SnGe3STe3 in Pm was studied in AM05, where its volume of the conventional unit cell (8 atoms) equals 216.6 Å³.